Simulation summary

tetragonal Ta5In3 intermetallic (P4/mmm, No. 123) by GGA-PBE => density 12.04 g/cm³, energy above competing phases 123 meV/atom, cohesive energy 5.83 eV/atom, states at Fermi level 0.89 per eV per atom
orthorhombic GdThSbO2 (Cmce, No. 64) by r²SCAN => density 8.96 g/cm³, energy above competing phases 40 meV/atom, cohesive energy 6.65 eV/atom
tetragonal manganese palladium nitride (MnPdN) (P4/mmm, No. 123) by r²SCAN => density 8.50 g/cm³, energy above competing phases 66 meV/atom, cohesive energy 4.40 eV/atom, states at Fermi level 0.24 per eV per atom
LaLuSe3 (Cmcm) by r2SCAN+rVV10 => density 6.94 g/cm³, cohesive energy 5.63 eV/atom
LiRhIn2 (Fm-3m) by r²SCAN => density 8.35 g/cm³, energy above competing phases -20 meV/atom, cohesive energy 3.45 eV/atom, states at Fermi level 0.35 per eV per atom
tetragonal lanthanum iron aluminum boride (LaFe2Al2B) (P4/mmm, No. 123) by GGA-PBE => density 5.72 g/cm³, energy above competing phases 10 meV/atom, cohesive energy 4.92 eV/atom, states at Fermi level 0.51 per eV per atom
orthorhombic yttrium scandium germanide (YScGe2) (Amm2, No. 38) by r²SCAN => density 5.52 g/cm³, energy above competing phases 32 meV/atom, cohesive energy 4.88 eV/atom, states at Fermi level 0.47 per eV per atom
CdI2-type TiCl2 (P-3m1, No. 164) by r2SCAN+rVV10 => density 3.03 g/cm³, cohesive energy 4.38 eV/atom [lab value: density = 3.13 g/cm³ (C6)]
Li7CuFe2O10 (C2) by r²SCAN => density 3.90 g/cm³, energy above competing phases 29 meV/atom, cohesive energy 4.37 eV/atom
KAg2TaS4 (I-42m) by r²SCAN => density 4.67 g/cm³, energy above competing phases 30 meV/atom, cohesive energy 4.16 eV/atom
V3O5 (P2/c) by r2SCAN+U => density 4.69 g/cm³, energy above competing phases -13 meV/atom [lab value: density = 4.72 g/cm³ (low-temperature phase, 298 K, calculated from X-ray cell)]
orthorhombic LiLaSn2 intermetallic (Cmcm, No. 63) by GGA-PBE => density 6.24 g/cm³, energy above competing phases -3 meV/atom, cohesive energy 3.68 eV/atom, states at Fermi level 0.31 per eV per atom
hexagonal europium gold silicide (EuAuSi) (P-6m2, No. 187) by r²SCAN => density 9.09 g/cm³, energy above competing phases 19 meV/atom, cohesive energy 4.18 eV/atom, states at Fermi level 1.09 per eV per atom
ThIrB (P212121) by r²SCAN => density 13.81 g/cm³, cohesive energy 7.17 eV/atom, states at Fermi level 0.197 per eV per atom
orthorhombic SrB2O4 (Pbcn, No. 60) by r2SCAN+rVV10 => density 3.41 g/cm³, energy above competing phases 26 meV/atom, cohesive energy 6.66 eV/atom
orthorhombic cesium phosphide (CsP5) (Imm2, No. 44) by r²SCAN => density 2.30 g/cm³, energy above competing phases 81 meV/atom, cohesive energy 3.20 eV/atom